{"formula": "güggenite (MgCu2O3)", "xc": "MACE-MPA-0 (machine-learned potential)", "conventional cell volume [Å³]": 124.6, "number of atoms in the cell": 12}
{"formula": "Sr3Tm2Si5", "sg": "P21/m", "xc": "r2SCAN meta-GGA", "conventional cell volume [Å³]": 1956, "number of atoms in the cell": 80}
{"formula": "sodium orthotantalate (Na3TaO4)", "sg": "C2/c", "xc": "r2SCAN+rVV10", "volume of the conventional unit cell (Z = 8) [Å³]": 755.8}
{"formula": "La6YSe8", "sg": "Fm-3m", "xc": "PET-OMat-S (machine-learned potential)", "unit cell volume (Z = 4) [Å³]": 1789, "volume per atom [Å³]": 29.81}
{"formula": "cadmium sulphide (CdS)", "sg": "R3m", "xc": "PET-OMAD-S (machine-learned potential)", "volume of the unit cell (hexagonal axes, 48 atoms) [Å³]": 1188}
{"formula": "KAgF2", "sg": "P63/mmc", "xc": "optB88-vdW", "volume of the conventional unit cell (Z = 2) [Å³]": 135.2}
{"formula": "Ca2N", "sg": "R-3m", "xc": "r2SCAN meta-GGA", "unit-cell volume (hexagonal axes, Z = 3) [Å³]": 215.4}
{"formula": "BaZnCu2P2", "sg": "P-3m1", "xc": "r2SCAN+SOC", "unit cell volume (Z = 1) [Å³]": 107.8}
{"formula": "Y2Sc2ZrP3", "sg": "C2221", "xc": "r2SCAN+rVV10", "cell volume (32 atoms) [Å³]": 625.9}
{"formula": "Mg4PAsI2", "sg": "P2/m", "xc": "PET-MAD-S 1.6+D3(BJ) (machine-learned potential)", "unit cell volume [Å³]": 189.7, "number of formula units Z": 1}
{"formula": "ZrTi5Sn2", "sg": "I4/mmm", "xc": "r2SCAN meta-GGA", "unit-cell volume [Å³]": 298.5, "number of atoms in the cell": 16}
{"formula": "Ag2CuSn", "sg": "Pm", "xc": "DFT (PBE)", "cell volume (Z = 2) [Å³]": 143.3}
{"formula": "Fr2CuF5", "sg": "P4/mmm", "xc": "DFT (PBEsol)", "remark": "doubtful", "unit-cell volume (Z = 1) [Å³]": 175.1, "volume per atom [Å³]": 21.89}
{"formula": "CaNi4Si6", "sg": "I-42m", "xc": "r2SCAN meta-GGA", "unit-cell volume [Å³]": 308.6, "number of atoms in the cell": 22}
{"formula": "L12 AuCu3", "sg": "Pm-3m", "xc": "DFT (PBEsol)", "volume of the unit cell [Å³]": 51.22, "number of formula units Z": 1, "volume per atom [Å³]": 12.81}
{"formula": "zinc metasilicate (ZnSiO3)", "sg": "R-3c", "xc": "r2SCAN meta-GGA", "cell volume V (hexagonal axes, 30 atoms) [Å³]": 251.1}